First-principles data

r²SCAN gives orthorhombic NiB (Cmcm, orthorhombic) a unit cell volume (8 atoms) of 63.20 Å³.
PBE+D3(BJ) predicts that monoclinic ZrSnSe<sub>4</sub> (P2/m, monoclinic) has a unit cell volume of 151.1 Å³, a number of formula units Z of 1 and a volume per atom of 25.18 Å³.